cubic SrMgCu4 (space group #216) by r2SCAN meta-GGA → mean energy for a set of vacant lattice sites 0.63 eV
cubic ScRu2 (space group #227) by r2SCAN meta-GGA → mean energy for a set of vacant lattice sites 2.15 eV
orthorhombic Pd6Ag5Ga (space group #71) by r2SCAN meta-GGA → mean energy for a set of vacant lattice sites 0.88 eV